| Crystal | Space group | Functional | Magnetization [T] |
|---|---|---|---|
| Tl<sub>4</sub>CdPu<sub>3</sub>O<sub>12</sub> | Im-3m | DFT (r2SCAN) | 0.22 |